Computed values

PdPm2RaO5 in P4/mbm | DFT-r2SCAN | enthalpy of formation -2.9 eV atom⁻¹
ReP3 in Pnma | DFT-r2SCAN | effective mass of electrons along the crystallographic a axis 0.33 m₀ | electron effective mass along the c axis 0.78 m₀ | m_e*[010] 1.2 m₀
InCuY in P-62m | DFT-r2SCAN | ħω_p,a 2.5 eV | ħω_p,c 5.5 eV
Ga2Cu2Sc2Y in R-3m | DFT-r2SCAN | ε_2 at 3 eV excluding the intraband (Drude) term 11 | ε_2 at 5 eV excluding the intraband (Drude) term 7.7
AuAg4Pd5 in P4/mmm | DFT-r2SCAN | density of states at the Fermi energy including spin-orbit interaction 0.40 per eV per atom
SnMnMgLaO6 in Pc | DFT-HSE06 | computed band gap 3.0 eV
Ga2BaSi2O8 in C2/c | B3LYP | computed band gap 6.1 eV
gamma AlTi | PBEsol+SOC | average DOS within approximately ±0.2 eV of the Fermi level 1.281 states/eV per atom
RhPt3Te8 in R-3m | r2SCAN+rVV10 | ε_2 at 3 eV excluding the intraband (Drude) term 12 | ε_2 at 5 eV excluding the intraband (Drude) term 9.3
TiMnFe2Ir2Al2 in P-4m2, P-4m2 order with 67% unlike pairs | DFT-PBEsol | magnetization M 0.4 μB/atom
I41/amd Sn(110)/P63/mmc ScTe(10-10) junction | r2SCAN+rVV10 | work of separation per unit area 0.647 J m-2 | shortest interfacial contact distance 3.00 Å | Φ(Sn) − Φ(ScTe) 0.944 eV
Co6MgP4 in P-6m2, paired Co-on-Mg and Mg-on-Co antisites, charge: 0 | DFT-r2SCAN | formation energy of a close antisite pair 2.59 eV